formula & space group & case & observed & theory & result \\
\hline
ZnWO4 & P2/c & - & - & PBE+U & stiffness matrix element C33 268 GPa; stiffness matrix element C44 58.5 GPa; stiffness matrix element C66 17.0 GPa \\
HgB$_{2}$C$_{8}$N$_{8}$ & P$\bar{3}$m1, trigonal & - & - & rev-vdW-DF2 & stiffness matrix element C33 28.39 GPa; stiffness matrix element C44 4.97 GPa; Poisson's ratio (Hill) 0.355 \\
W$_{2}$RuPt intermetallic & P4/mmm, tetragonal & on the lattice of W2RuNi & - & DFT-r2SCAN & stiffness matrix element C33 716.8 GPa; stiffness matrix element C44 285.6 GPa; Poisson's ratio (Hill) 0.287; polycrystalline longitudinal sound velocity 6.168 km/s; polycrystalline shear wave velocity 3.372 km/s; Θ$_{D}$ (elastic) 465.0 K \\
rock-salt NaCl & Fm-3m & - & C44 12.6 GPa (single crystal, 298 K, adiabatic), C66 12.8 GPa (single crystal) & DFT (LDA) & stiffness matrix element C33 70.5 GPa; stiffness matrix element C44 12.9 GPa; stiffness matrix element C66 12.9 GPa \\
barium oxide (BaO) & P6$_{3}$/mmc, hexagonal & - & BaO (rock salt, Fm-3m): Poisson's ratio 0.297 (298 K, adiabatic, Hill average of single-crystal constants, ultrasonic pulse) & DFT-r2SCAN & stiffness matrix element C33 111.8 GPa; stiffness matrix element C44 27.12 GPa; Poisson's ratio (Hill) 0.391 \\
BaZnGe2O6 & R-3 & - & - & DFT-HSE06 & stiffness matrix element C33 199.0 GPa; stiffness matrix element C44 20.14 GPa; Poisson's ratio (Hill) 0.310; polycrystalline longitudinal sound velocity 5.835 km/s; polycrystalline shear wave velocity 3.064 km/s; Θ$_{D}$ (elastic) 422.3 K \\
cubic Hf$_{3}$N$_{4}$ & I$\bar{4}$3d, cubic & - & - & r2SCAN+D4 & stiffness matrix element C33 416 GPa; stiffness matrix element C44 110 GPa; stiffness matrix element C66 110 GPa \\
SrIr2As2 & I4/mmm & - & - & DFT-PBEsol & stiffness matrix element C33 110.2 GPa; stiffness matrix element C44 4.71 GPa; direction-averaged Drude plasma frequency 4.375 eV; intraband plasma energy for polarisation parallel to the basal plane 3.999 eV; c-axis unscreened plasma energy 5.045 eV; orientation-averaged ρλ product 15.23 10⁻¹⁶ Ω m² \\
C15 CaAl$_{2}$ & Fd$\bar{3}$m, cubic & - & - & r2SCAN+rVV10 & stiffness matrix element C33 125 GPa; stiffness matrix element C44 45.5 GPa; stiffness matrix element C66 45.5 GPa \\
calcium cobalt silicide (CaCo$_{2}$Si$_{2}$) & I4/mmm, tetragonal & - & - & DFT-r2SCAN & stiffness matrix element C33 170.7 GPa; stiffness matrix element C44 95.49 GPa; Poisson's ratio (Hill) 0.197; polycrystalline longitudinal sound velocity 7.072 km/s; polycrystalline shear wave velocity 4.343 km/s; Θ$_{D}$ (elastic) 581.6 K \\
spinel MnFe2O4 & Fd-3m & - & - & HSEsol & stiffness matrix element C33 246 GPa; stiffness matrix element C44 90.3 GPa; stiffness matrix element C66 90.3 GPa \\
Sc$_{4}$SiSe$_{3}$ & I4/mmm, tetragonal & - & - & DFT-PBEsol & stiffness matrix element C33 192.4 GPa; stiffness matrix element C44 38.13 GPa; Poisson's ratio (Hill) 0.242; polycrystalline longitudinal sound velocity 5.871 km/s; polycrystalline shear wave velocity 3.427 km/s; Θ$_{D}$ (elastic) 419.2 K \\
Al$_{2}$GeSe & I$\bar{4}$2d, tetragonal & at 4 GPa & - & DFT-PBEsol & stiffness matrix element C33 107.6 GPa; stiffness matrix element C44 40.19 GPa; Poisson's ratio (Hill) 0.326; polycrystalline longitudinal sound velocity 5.560 km/s; polycrystalline shear wave velocity 2.827 km/s; Θ$_{D}$ (elastic) 334.6 K \\
Rh$_{3}$IrAl$_{4}$ intermetallic & P4/mmm, tetragonal & - & - & DFT-PBEsol & stiffness matrix element C33 348.9 GPa; stiffness matrix element C44 124.7 GPa; Poisson's ratio (Hill) 0.281; polycrystalline longitudinal sound velocity 6.232 km/s; polycrystalline shear wave velocity 3.442 km/s; Θ$_{D}$ (elastic) 483.3 K \\
Ga$_{5}$C$_{3}$N & P6$_{3}$mc, hexagonal & on the lattice of Al5C3N & - & DFT-PBEsol & stiffness matrix element C33 410.7 GPa; stiffness matrix element C44 96.67 GPa; Poisson's ratio (Hill) 0.271; polycrystalline longitudinal sound velocity 7.411 km/s; polycrystalline shear wave velocity 4.155 km/s; Θ$_{D}$ (elastic) 613.2 K \\
barium calcium sulfide (Ba$_{2}$CaS$_{3}$) & P$\bar{3}$m1, trigonal & - & - & DFT-r2SCAN & stiffness matrix element C33 83.07 GPa; stiffness matrix element C44 37.19 GPa; Poisson's ratio (Hill) 0.254; polycrystalline longitudinal sound velocity 4.763 km/s; polycrystalline shear wave velocity 2.735 km/s; Θ$_{D}$ (elastic) 292.4 K \\